According to r2SCAN+U, magnesium iron fluoride (MgFeF4) (Cmmm, orthorhombic) has a √⟨u_a²⟩ of F at 298 K of 0.120 angstrom, a √⟨u_b²⟩ of F at 298 K of 0.103 angstrom and a 298 K rms displacement ⟨u_c²⟩^(1/2) of fluorine atoms of 0.092 angstrom.
At the r2SCAN level, lanthanum indium sulfide (LaIn3S6) (P2_1/m, monoclinic) shows a √⟨u_a²⟩ of S at 298 K of 0.098 angstrom, a √⟨u_b²⟩ of S at 298 K of 0.095 angstrom and a 298 K rms displacement ⟨u_c²⟩^(1/2) of sulfur atoms of 0.102 angstrom.
According to r2SCAN, La2GeS5 (P2_1/c, monoclinic) has a √⟨u_a²⟩ of S at 298 K of 0.100 angstrom, a √⟨u_b²⟩ of S at 298 K of 0.097 angstrom and a 298 K rms displacement ⟨u_c²⟩^(1/2) of sulfur atoms of 0.103 angstrom.
At the r2SCAN level, Zr3Ni4Sb2As2 (I-42m) shows a 298 K rms displacement ⟨u_c²⟩^(1/2) of arsenic atoms of 0.064 angstrom and a u_rms of As perpendicular to c at 298 K of 0.079 angstrom.
According to r2SCAN+rVV10, barium manganese bismuth fluoride (BaMnBiF) (P4/nmm, tetragonal) has a 298 K rms displacement ⟨u_c²⟩^(1/2) of fluorine atoms of 0.123 angstrom and a u_rms of F perpendicular to c at 298 K of 0.112 angstrom.
At the r2SCAN level, okayamalite (Ca2SiB2O7) shows a 298 K rms displacement ⟨u_c²⟩^(1/2) of oxygen atoms of 0.068 angstrom and a u_rms of O perpendicular to c at 298 K of 0.071 angstrom.
At the r2SCAN level, IrPTe (Pbca, orthorhombic) shows a √⟨u_a²⟩ of Te at 298 K of 0.056 angstrom, a √⟨u_b²⟩ of Te at 298 K of 0.056 angstrom and a 298 K rms displacement ⟨u_c²⟩^(1/2) of tellurium atoms of 0.058 angstrom.
According to r2SCAN, Sc6SeO12 (R-3) has a 298 K rms displacement ⟨u_c²⟩^(1/2) of scandium atoms of 0.064 angstrom, a u_rms of Sc perpendicular to c at 298 K of 0.066 angstrom, a 298 K rms displacement ⟨u_c²⟩^(1/2) of selenium atoms of 0.051 angstrom, a u_rms of Se perpendicular to c at 298 K of 0.050 angstrom, a 298 K rms displacement ⟨u_c²⟩^(1/2) of oxygen atoms of 0.070 angstrom and a u_rms of O perpendicular to c at 298 K of 0.073 angstrom.
At the r2SCAN level, sodium cobalt sulfide (Na2CoS2) (Ibam, orthorhombic) shows a √⟨u_a²⟩ of S at 298 K of 0.130 angstrom, a √⟨u_b²⟩ of S at 298 K of 0.123 angstrom and a 298 K rms displacement ⟨u_c²⟩^(1/2) of sulfur atoms of 0.113 angstrom.
At the r2SCAN level, Li4P2O7 (P-1, triclinic) shows a √⟨u_a²⟩ of Li at 298 K of 0.108 angstrom, a √⟨u_b²⟩ of Li at 298 K of 0.128 angstrom, a 298 K rms displacement ⟨u_c²⟩^(1/2) of lithium atoms of 0.107 angstrom, a √⟨u_a²⟩ of P at 298 K of 0.077 angstrom, a √⟨u_b²⟩ of P at 298 K of 0.081 angstrom and a 298 K rms displacement ⟨u_c²⟩^(1/2) of phosphorus atoms of 0.075 angstrom.
According to r2SCAN, yttrium hafnium fluoride (YHf2F11) (Ibam, orthorhombic) has a √⟨u_a²⟩ of Y at 298 K of 0.068 angstrom, a √⟨u_b²⟩ of Y at 298 K of 0.065 angstrom, a 298 K rms displacement ⟨u_c²⟩^(1/2) of yttrium atoms of 0.065 angstrom, a √⟨u_a²⟩ of Hf at 298 K of 0.053 angstrom, a √⟨u_b²⟩ of Hf at 298 K of 0.056 angstrom and a 298 K rms displacement ⟨u_c²⟩^(1/2) of hafnium atoms of 0.077 angstrom.
At the r2SCAN level, Ca3Si2As4 (C2/c, monoclinic) shows a √⟨u_a²⟩ of Ca at 298 K of 0.103 angstrom, a √⟨u_b²⟩ of Ca at 298 K of 0.102 angstrom, a 298 K rms displacement ⟨u_c²⟩^(1/2) of calcium atoms of 0.104 angstrom, a √⟨u_a²⟩ of Si at 298 K of 0.085 angstrom, a √⟨u_b²⟩ of Si at 298 K of 0.087 angstrom and a 298 K rms displacement ⟨u_c²⟩^(1/2) of silicon atoms of 0.089 angstrom.
At the r2SCAN level, Y2O(CN2)2 (C2/c, monoclinic) shows a √⟨u_a²⟩ of O at 298 K of 0.078 angstrom, a √⟨u_b²⟩ of O at 298 K of 0.078 angstrom, a 298 K rms displacement ⟨u_c²⟩^(1/2) of oxygen atoms of 0.074 angstrom, a √⟨u_a²⟩ of N at 298 K of 0.090 angstrom, a √⟨u_b²⟩ of N at 298 K of 0.090 angstrom and a 298 K rms displacement ⟨u_c²⟩^(1/2) of nitrogen atoms of 0.091 angstrom.
At the r2SCAN level, CuBSeS (Cc, monoclinic) shows a √⟨u_a²⟩ of Cu at 298 K of 0.096 angstrom, a √⟨u_b²⟩ of Cu at 298 K of 0.098 angstrom, a 298 K rms displacement ⟨u_c²⟩^(1/2) of copper atoms of 0.099 angstrom, a √⟨u_a²⟩ of B at 298 K of 0.078 angstrom, a √⟨u_b²⟩ of B at 298 K of 0.079 angstrom and a 298 K rms displacement ⟨u_c²⟩^(1/2) of boron atoms of 0.077 angstrom.
At the r2SCAN+rVV10 level, SrCaMgSbAs (Cmc2_1, orthorhombic) shows a √⟨u_a²⟩ of Sr at 298 K of 0.101 angstrom, a √⟨u_b²⟩ of Sr at 298 K of 0.105 angstrom, a 298 K rms displacement ⟨u_c²⟩^(1/2) of strontium atoms of 0.136 angstrom, a √⟨u_a²⟩ of Ca at 298 K of 0.099 angstrom, a √⟨u_b²⟩ of Ca at 298 K of 0.122 angstrom and a 298 K rms displacement ⟨u_c²⟩^(1/2) of calcium atoms of 0.098 angstrom.
According to r2SCAN+rVV10, Tl2SbF5 (Cmcm, orthorhombic) has a √⟨u_a²⟩ of Tl at 298 K of 0.153 angstrom, a √⟨u_b²⟩ of Tl at 298 K of 0.157 angstrom, a 298 K rms displacement ⟨u_c²⟩^(1/2) of thallium atoms of 0.163 angstrom, a √⟨u_a²⟩ of Sb at 298 K of 0.127 angstrom, a √⟨u_b²⟩ of Sb at 298 K of 0.120 angstrom and a 298 K rms displacement ⟨u_c²⟩^(1/2) of antimony atoms of 0.135 angstrom.
At the r2SCAN+rVV10 level, Cu2HgGeTeSe3 (Cm, monoclinic) shows a √⟨u_a²⟩ of Se at 298 K of 0.111 angstrom, a √⟨u_b²⟩ of Se at 298 K of 0.114 angstrom and a 298 K rms displacement ⟨u_c²⟩^(1/2) of selenium atoms of 0.111 angstrom.
According to r2SCAN, SrZnV2O7 (P21/c) has a √⟨u_a²⟩ of Sr at 298 K of 0.091 angstrom, a √⟨u_b²⟩ of Sr at 298 K of 0.078 angstrom, a 298 K rms displacement ⟨u_c²⟩^(1/2) of strontium atoms of 0.093 angstrom, a √⟨u_a²⟩ of Zn at 298 K of 0.095 angstrom, a √⟨u_b²⟩ of Zn at 298 K of 0.095 angstrom and a 298 K rms displacement ⟨u_c²⟩^(1/2) of zinc atoms of 0.080 angstrom.
According to r2SCAN, Na3VOS3 (Cmc21) has a √⟨u_a²⟩ of Na at 298 K of 0.154 angstrom, a √⟨u_b²⟩ of Na at 298 K of 0.165 angstrom, a 298 K rms displacement ⟨u_c²⟩^(1/2) of sodium atoms of 0.156 angstrom, a √⟨u_a²⟩ of V at 298 K of 0.104 angstrom, a √⟨u_b²⟩ of V at 298 K of 0.108 angstrom and a 298 K rms displacement ⟨u_c²⟩^(1/2) of vanadium atoms of 0.107 angstrom.
According to r2SCAN, CaBiO2Cl (P2_1/m, monoclinic) has a √⟨u_a²⟩ of O at 298 K of 0.122 angstrom, a √⟨u_b²⟩ of O at 298 K of 0.095 angstrom, a 298 K rms displacement ⟨u_c²⟩^(1/2) of oxygen atoms of 0.092 angstrom, a √⟨u_a²⟩ of Cl at 298 K of 0.114 angstrom, a √⟨u_b²⟩ of Cl at 298 K of 0.163 angstrom and a 298 K rms displacement ⟨u_c²⟩^(1/2) of chlorine atoms of 0.127 angstrom.
According to r2SCAN, lanthanum beryllium scandium sulfide (La3BeScS7) (P6_3, hexagonal) has a 298 K rms displacement ⟨u_c²⟩^(1/2) of sulfur atoms of 0.095 angstrom and a u_rms of S perpendicular to c at 298 K of 0.093 angstrom.
At the r2SCAN level, the Ca-Ga compound Ca3Ga5 (Cmcm, orthorhombic) shows a √⟨u_a²⟩ of Ca at 298 K of 0.099 angstrom, a √⟨u_b²⟩ of Ca at 298 K of 0.098 angstrom, a 298 K rms displacement ⟨u_c²⟩^(1/2) of calcium atoms of 0.100 angstrom, a √⟨u_a²⟩ of Ga at 298 K of 0.091 angstrom, a √⟨u_b²⟩ of Ga at 298 K of 0.096 angstrom and a 298 K rms displacement ⟨u_c²⟩^(1/2) of gallium atoms of 0.095 angstrom.
At the r2SCAN level, Ba3Sc2O5S (P4/mmm) shows a 298 K rms displacement ⟨u_c²⟩^(1/2) of sulfur atoms of 0.156 angstrom and a u_rms of S perpendicular to c at 298 K of 0.099 angstrom.
According to r2SCAN, dysprosium copper tin selenide (Dy3CuSnSe7) (P6_3, hexagonal) has a 298 K rms displacement ⟨u_c²⟩^(1/2) of dysprosium atoms of 0.118 angstrom, a u_rms of Dy perpendicular to c at 298 K of 0.108 angstrom, a 298 K rms displacement ⟨u_c²⟩^(1/2) of copper atoms of 0.203 angstrom, a u_rms of Cu perpendicular to c at 298 K of 0.105 angstrom, a 298 K rms displacement ⟨u_c²⟩^(1/2) of tin atoms of 0.086 angstrom and a u_rms of Sn perpendicular to c at 298 K of 0.105 angstrom.